DFT results

| formula | space group | functional | B0 [GPa] |
|---|---|---|---|
| suanite (magnesium pyroborate) | - | r2SCAN | 128 |
| Sc2TeSe | R3m, rhombohedral | r2SCAN | 78 |